| compound | space group | method | unit-cell volume (10 atoms) [Å³] |
|---|---|---|---|
| Co2ZnB2 | Pmmn | r²SCAN | 88.00 |